crystal, symmetry, theory, result
Be–O complex in 10-nm-thick Ga₁₇In₁₉N₃₆, -, VASP (HSE06 on PBE+U geometries), transition level referenced to the VBM 0.1730 eV
CuNiAl₃, P3m1, PET-OMat-S (machine-learned potential), ΔHf -0.43 eV per atom